Calculated properties

| formula | space group | system | method | remark | result |
|---|---|---|---|---|---|
| A-lanthanum oxide | - | O interstitial next to Ge replacing La | DFT-HSE06 | the host may rearrange around O_i(+2) | complex binding energy (Fermi level at the host's own trapped hole's level, energy cost of separating the pair) -0.04 eV |
| Bi2TeS2 | R-3m, rhombohedral | - | r²SCAN+rVV10 | - | first-step O2 uptake by mass 7.9 % |
| BeO(11-20)/hexagonal CdSe(10-10) stack | - | - | r²SCAN+rVV10 | - | work of separation 0.274 J/m²; minimum atom–atom distance between film and substrate 2.40 Å; interfacial dipole -0.394 eV |
| calcium carbonate | P321, trigonal | - | DFT-r2SCAN | - | rms vibrational amplitude of calcium along a single axis at T = 0 K 0.051 Å; rms vibrational amplitude of carbon along a single axis at T = 0 K 0.055 Å; rms vibrational amplitude of oxygen along a single axis at T = 0 K 0.069 Å |
| CmAs | Fm-3m | (001) surface, 8.7 Å film | HISS | doubtful: it includes the strain energy of another functional's geometry | surface formation energy 0.67 J/m² |
| Nb2VO4 | Pnnm, orthorhombic | - | Meep, on r²SCAN+U with the gap of HSE06 | - | wire-grid polarisation extinction ratio for 365 nm light 20.1 dB; WGP transmission T (λ = 365 nm) 70 % |
| TlCrSeO6 | P312, trigonal | - | DFT-r2SCAN | - | Fermi-level DOS including spin-orbit effects 0.03 per eV per atom |
| Cr4AlC2P | P-6m2, hexagonal | - | DFT-r2SCAN | metallic, and in good metals electrons carry most of the heat | bulk-to-shear modulus ratio 1.30; longitudinal sound velocity 7.40 km/s; shear wave velocity 4.56 km/s; average sound velocity 5.03 km/s; Debye characteristic temperature 670 K; minimum lattice thermal conductivity κ_min 1.8 W m⁻¹ K⁻¹ |
| AlTaO4 | I41md | Al vacancy, in the growth that favours it most | r²SCAN with HSE06 band edges | - | formation energy in the +3 charge state with the Fermi level at the valence band maximum 4.80 eV; formation energy in the +2 charge state with the Fermi level at the valence band maximum 4.60 eV; formation energy in the +1 charge state with the Fermi level at the valence band maximum 5.36 eV; formation energy in the 0 charge state with the Fermi level at the valence band maximum 5.94 eV; formation energy in the -2 charge state with the Fermi level at the valence band maximum 7.60 eV; formation energy in the -3 charge state with the Fermi level at the valence band maximum 8.61 eV |
| Sr3Sb2O8 | R-3m, rhombohedral | (0001) in-plane biaxial strain of +2%, no out-of-plane cell relaxation | GW (G₀W₀@r²SCAN) | - | computed band gap 4.94 eV |
| Rb6BiSb | P-6m2, hexagonal | - | r²SCAN+rVV10 | - | electron density-of-states effective mass 0.13 m0; effective density of states for electrons at T = 300 K 1.2e+18 cm^-3; spacing of the two lowest CBs 2.04 eV; hole mass 2.8 m0; m_dh* 6.5 m0; effective density of states at the valence band edge at 300 K 4.1e+20 cm^-3 |
| BiCuO2 | P21/m | - | r²SCAN+rVV10 | - | shear modulus 23.2 GPa; tensile modulus 61.2 GPa; Poisson ratio 0.32; mass per unit volume 8.05 g cm⁻³; hydrostatic bulk modulus 52.9 GPa; A_U 2.3 |